At the r²SCAN with HSE06's shift level, amorphous As16Sb31Te53 (remark: a learned potential made the glass; this method failed a lab check: Tauc gap, between like materials) shows a calculated Tauc gap energy ET of 0.574 eV.
At the r²SCAN level, Ca7GeNb8F48 (R3m) shows a D_calc of 2.76 g/cm3, a decomposition energy (negative if stable) of 62 meV/atom and an E_coh of 5.27 eV atom⁻¹.
At the r²SCAN level, Pt2CuIn4 (R-3m) shows a wavelength of the reflectance dip of 440 nm and a reflectance at the local minimum of the reflection spectrum of 51 %.
At the r²SCAN level, Ca4MgAl2Si3O14 (P1) shows a max. thickness-shear k² of 2.5 %, a maximum effective transverse piezoelectric coefficient e31,f of 0.52 C/m² and a maximum harvesting FOM (e31,f)²/(ε_0ε_r) of 2.7 GPa.
At the PBEsol+D3(BJ) level, ZnIn2SnO6 (R3) shows a harmonic average of the effective mass of holes over crystal directions of 1.912 m_e.
At the r²SCAN and HSE06 level, AlRuF6 (R-3) shows a maximum polar-mode LO frequency ωLO of 745 cm⁻¹.
According to r²SCAN with HSE06 band edges, a vacancy on the thorium sublattice in Th2S5 (Pbcn) (remark: further charges may be stable) has a zero-phonon transition energy for electron capture by the q = -1 defect of 1.81 eV, a reorganisation energy λ for electron capture by a centre of charge -1 of 0.24 eV, a PL peak position for radiative electron capture by the -1 charge state of 1.57 eV and a spectral width of the emission at T = 300 K (e⁻ capture, initial q = -1) of 0.26 eV.
According to r²SCAN+rVV10, a random alloy of Te0.933S0.067 (P3121) has a formation enthalpy of 0.0 eV atom⁻¹.